Within r2SCAN, intermetallic Hf2CoPt9 (space group P4/mmm, No. 123) is found to have an electronic DOS at the Fermi energy of 0.54 per eV per atom.
La8P3NSe4 (space group R-3m, No. 166) was studied in r2SCAN+rVV10, where its electronic DOS at the Fermi energy equals 0.36 per eV per atom.
Within r2SCAN, intermetallic Sc3PtGa2Al3 (space group P-62m, No. 189) is found to have an electronic DOS at the Fermi energy of 0.24 per eV per atom.
Within r2SCAN+rVV10, CsTl2HgBr6 (space group Cm) is found to have an electronic DOS at the Fermi energy of 0.17 per eV per atom.
Within r2SCAN, intermetallic Ca5In2 (space group R-3m, No. 166) is found to have an electronic DOS at the Fermi energy of 0.15 per eV per atom.
intermetallic Zn3Ga2Sn (space group C2/m, No. 12) was studied in r2SCAN, where its electronic DOS at the Fermi energy equals 0.37 per eV per atom.
Pd7In5 (space group C2/m) was studied in r2SCAN, where its electronic DOS at the Fermi energy equals 0.35 per eV per atom.
CeAu2Ge2 (space group C2/m) was studied in r2SCAN, where its electronic DOS at the Fermi energy equals 0.36 per eV per atom.